1. O2PbZn (Pmn2_1): r2SCAN+rVV10 mean electron mass 0.69 m_e
2. AuKO (I4/mmm): HISS mean electron mass 0.55 m_e
3. C8H12N2O3 (P2_1): r2SCAN+rVV10 mean electron mass 5.00 m_e
4. ordered Ba0.5Sr0.25Ca0.25S (P2/m): LDA (VWN) (remark: doubtful) mean electron mass 0.43 m_e
5. CaCl4CsK (I4mm): r2SCAN+rVV10 mean electron mass 0.47 m_e
6. Cu3O2F2 (P21/c): r2SCAN mean electron mass 7.60 m_e
7. Cs2GdS4Tm (P-3m1): r2SCAN+rVV10 mean electron mass 0.56 m_e
8. C20H20S4Sn (I-4): r2SCAN+rVV10 mean electron mass 2.90 m_e
9. BiSbSeTe2 (R-3m), two-dimensional structure, 3-layer stack: rev-vdW-DF2 mean electron mass 0.08 m_e
10. C10H10O4S2 (P-1): HSE06+D3 (remark: doubtful) mean electron mass 1.63 m_e
11. RbZn2(BO3)Br2 (R32): r2SCAN mean electron mass 0.45 m_e
12. ScFeO3 (P4mm): MGGAC mean electron mass 4.10 m_e
13. Cs2F7Ta (C2/c): r2SCAN mean electron mass 27.00 m_e
14. GeO5Sc2 (C2/c), -2% [010] uniaxial strain: WC mean electron mass 1.07 m_e
15. Mn2ZrGe4O12 (P4/nbm): r2SCAN+U mean electron mass 0.41 m_e
16. Cl4LiRbSr (P2_1/m): r2SCAN+rVV10 mean electron mass 0.46 m_e